ScMn9Si6 (space group Amm2, No. 38)
functional: r2SCAN meta-GGA
ΔEf: -0.41 eV atom⁻¹

RbCrCl3 (space group C2/c, No. 15)
functional: r2SCAN meta-GGA
ΔEf: -1.78 eV atom⁻¹

HgMo6S8 Chevrel phase
functional: r2SCAN meta-GGA
ΔEf: -0.75 eV atom⁻¹

Cs2Hg5Br2Cl10 (space group C2/m)
functional: r2SCAN meta-GGA
ΔEf: -1.10 eV atom⁻¹

LuYO2I2 (space group R3m)
functional: r2SCAN+rVV10
ΔEf: -2.92 eV atom⁻¹

Gd3MgPtAu (space group P3m1, No. 156)
functional: r2SCAN meta-GGA
ΔEf: -0.71 eV atom⁻¹

VCr2AlC2 (space group P63/mmc, No. 194)
functional: r2SCAN meta-GGA
ΔEf: -0.30 eV atom⁻¹

TiRhCoAl (space group P4mm, No. 99)
functional: MACE-MPA-0 (machine-learned potential)
ΔEf: -0.76 eV atom⁻¹